First-principles data

crystal	space group	method	result
monoclinic Cr₃Mn₃P₂	No. 5	DFT-PBE	unit cell volume 359.7 Å³; number of formula units Z 4; volume per atom 11.24 Å³
trigonal Ge₅Si	No. 156	DFT-PBEsol	unit cell volume (6 atoms) 134.7 Å³; volume per atom 22.44 Å³
cubic Li₄CdIn₃	No. 229	r2SCAN+rVV10	unit cell volume (Z = 2) 294.2 Å³; volume per atom 18.39 Å³
half-Heusler ScNiBi	No. 216	rSCAN	unit cell volume (Z = 4) 239.2 Å³
monoclinic W₂ReS₄Se₂	No. 8	vdW-DF2	unit cell volume 385.5 Å³; number of atoms in the cell 18
tetragonal Sc₂NiGa	No. 123	SevenNet-0 (machine-learned potential)	unit cell volume 69.92 Å³; number of formula units Z 1
tetragonal MnRhIr	No. 99	DFT-r2SCAN	unit cell volume 81.96 Å³; number of atoms in the cell 6; volume per atom 13.66 Å³
ZrNi3Zn2	P-3m1	r2SCAN+rVV10	unit cell volume 155.9 Å³; number of formula units Z 2; volume per atom 12.99 Å³
monoclinic ZrTiSe₄	No. 12	HSE06+D3(BJ)	unit cell volume 264.7 Å³; number of formula units Z 2
SrBa2Te3	P-3m1	DFT-PBEsol	unit cell volume 239.4 Å³; number of formula units Z 1; volume per atom 39.90 Å³
t-zirconium dioxide	-	DFT-PBEsol	unit cell volume 66.52 Å³; number of atoms in the cell 6
orthorhombic LaInAl₃	No. 74	DFT-r2SCAN	unit cell volume 444.4 Å³; number of atoms in the cell 20; volume per atom 22.22 Å³